Calculated properties

We ran r2SCAN+rVV10 on NaO(0001) [P-62m] on top of CrBr3(0001) [R-3] and found that its work of separation per unit area is 0.298 J/m², its closest atomic contact across the interface is 2.89 Å and its interfacial dipole is -1.89 eV.
When IrO2(100) [P42/mnm] on top of ThNi2(10-11) [P6/mmm] is calculated with r2SCAN+rVV10, the work of separation per unit area is 4.53 J/m², the closest atomic contact across the interface is 1.88 Å and the work function difference (film minus the substrate) is 2.76 eV.
When PbSe(100) [Fm-3m] on top of KCl(100) [Fm-3m] is calculated with r2SCAN+rVV10, the work of separation per unit area is 0.439 J/m², the closest atomic contact across the interface is 3.26 Å and the interfacial dipole is 0.847 eV.
When NiAl(110) bonded to tetragonal zirconia-type ZrO2(001) is calculated with r2SCAN+rVV10 (remark: this method failed a lab check: a work of adhesion's change between two substrates), the interface separation energy is 0.91 J/m², the work of adhesion (lesser of the work of separation and twice the metal surface energy) is 0.91 J/m² and the equilibrium contact angle is 123 deg.